{"formula": "double perovskite Ba2MnMoO6", "sg": "Fm-3m", "xc": "r²SCAN+U+rVV10", "unit cell volume (Z = 4) [Å³]": 545.2}
{"formula": "TaNbN2", "sg": "P-3m1", "xc": "r2SCAN meta-GGA", "cell volume [Å³]": 84.98, "number of atoms in the cell": 8}
{"formula": "CaZn2AlSi", "sg": "Imm2", "xc": "optB86b-vdW", "conventional cell volume [Å³]": 182.9, "number of formula units Z": 2}
{"formula": "ZnHfF6", "sg": "Fm-3m", "xc": "DFT (PBE)", "unit cell volume (32 atoms) [Å³]": 538.3}
{"formula": "Y4O", "sg": "Pm-3m", "xc": "r2SCAN meta-GGA", "unit cell volume (5 atoms) [Å³]": 122.3}
{"formula": "NiGeS", "sg": "Cc", "xc": "r2SCAN meta-GGA", "cell volume (12 atoms) [Å³]": 194.8}
{"formula": "NbTa2Mo3", "sg": "Cmm2", "xc": "SOGGA", "cell volume [Å³]": 195.5, "number of formula units Z": 2, "volume per atom [Å³]": 16.29}
{"formula": "Ga3BN2P2", "sg": "P3m1", "xc": "DFT (PBEsol)", "unit cell volume [Å³]": 112.0, "number of atoms in the cell": 8}
{"formula": "YSc2UO6", "sg": "Pmc21", "xc": "r²SCAN+U", "volume of the unit cell (Z = 2) [Å³]": 253.4, "volume per atom [Å³]": 12.67}
{"formula": "LuGaO", "sg": "Cmcm", "xc": "r2SCAN meta-GGA", "unit cell volume [Å³]": 205.7, "number of formula units Z": 4}
{"formula": "Pb4Zn2Se3Te3", "sg": "C2/m", "xc": "SOGGA", "conventional cell volume (24 atoms) [Å³]": 647.7}
{"formula": "CsCl-type PdLi", "xc": "HSE12s+SOC", "volume of the conventional unit cell (2 atoms) [Å³]": 26.39}
{"formula": "C3S8", "sg": "P-1", "xc": "r²SCAN+D3(BJ)", "volume of the unit cell [Å³]": 451.0, "number of formula units Z": 2}
{"formula": "hexagonal NbB2", "xc": "DFT (PBE)", "volume of the conventional unit cell (Z = 1) [Å³]": 27.84}
{"formula": "Nb3AlC", "sg": "Pm-3m", "xc": "r2SCAN meta-GGA", "volume of the conventional unit cell (5 atoms) [Å³]": 78.90, "volume per atom [Å³]": 15.78}
{"formula": "rock-salt LaSe", "sg": "Fm-3m", "xc": "DFT-LDA", "cell volume V (8 atoms) [Å³]": 215.4}
{"formula": "GaAl", "sg": "Pm-3m", "xc": "PBE+D3(BJ)", "volume of the unit cell [Å³]": 34.04, "number of formula units Z": 1}
{"formula": "Mo4Al2CO", "sg": "P-3m1", "xc": "MACE-MPA-0 (machine-learned potential)", "volume of the conventional unit cell (8 atoms) [Å³]": 113.7}
{"formula": "RuSn4", "sg": "Ccce", "xc": "r2SCAN meta-GGA", "remark": "doubtful: this method may have relaxed the cell to another structure than the given one", "cell volume (20 atoms) [Å³]": 482.0}
{"formula": "Nb4Ta4SiGe3", "sg": "Amm2", "xc": "MACE-MPA-0 (machine-learned potential)", "cell volume V (24 atoms) [Å³]": 413.7}
{"formula": "SrRhF5", "sg": "P21/c", "xc": "r2SCAN meta-GGA", "unit cell volume (56 atoms) [Å³]": 757.1}
{"formula": "Ca3AlAs3", "sg": "Pnma", "xc": "r2SCAN meta-GGA", "unit cell volume [Å³]": 688.5, "number of formula units Z": 4}
{"formula": "AgTa(AsO4)2", "sg": "P-3m1", "xc": "r2SCAN meta-GGA", "cell volume (12 atoms) [Å³]": 167.0}
{"formula": "FeNiAs6", "sg": "C2/m", "xc": "DFT (PBE)", "cell volume V [Å³]": 573.8, "number of formula units Z": 4}